Calculated properties

- NiZrSe₅ (C2/m, monoclinic): r²SCAN+rVV10 (remark: the magnetic order is undecided) net moment per formula unit 0.13 μB
- Co5Pd2 (C2/m): r²SCAN-L (remark: another spin order may be lower) net moment per formula unit 9.45 μB
- lead fluorochloride (PbClF) (Fddd, orthorhombic): HSE06 net moment per formula unit 0.00 μB
- NiScF₇ (Imma, orthorhombic): r2SCAN net moment per formula unit 0.00 μB
- Ca₂HfNF₅ (Imm2, orthorhombic): r2SCAN net moment per formula unit 0.00 μB
- Zr2Ni3Ge (P63/mmc): r2SCAN net moment per formula unit 0.00 μB
- AmO2 (P42/mnm): PBEsol (remark: another spin order may be lower) net moment per formula unit 5.00 μB
- VS3 (P-1): HSE12s net moment per formula unit 0.00 μB
- Fe2(AsO4)Cl (I41/a): r²SCAN+U net moment per formula unit 0.00 μB
- barium chloride iodide (BaICl) (Pnma, orthorhombic): r²SCAN+rVV10 net moment per formula unit 0.00 μB
- SbMnO3 (P63/mmc): LDA (remark: another spin order may be lower) net moment per formula unit 3.93 μB
- GdPd₆Pt (Fm3̄m, cubic): PBE net moment per formula unit 7.00 μB
- wurtzite MgSe (P63mc): r²SCAN+rVV10 net moment per formula unit 0.00 μB
- AuGe₂ (Cmcm, orthorhombic): r2SCAN net moment per formula unit 0.00 μB
- Zr2Ir2Pt4B (I4/mmm): PBE net moment per formula unit 0.00 μB
- Ge₂P₂Se₆ (P2₁/c, monoclinic): HSE06+D3 net moment per formula unit 0.00 μB